First-principles data

1. ZnIn2SeS3 (P2/m): r2SCAN+rVV10 centroid of the occupied Se 4p PDOS (E_VBM = 0) -1.74 eV, number of 3p electrons per sulfur atom in filled states 4.7, centroid of the occupied S 3p PDOS (E_VBM = 0) -2.59 eV
2. KCa2Fe4As4F2 (I4/mmm): r2SCAN E_form -1.4 eV/atom